Formula  Space group  Theory  Static k value
ordered In0.5Ga1.5O3  P-1  DFT-r2SCAN  10.7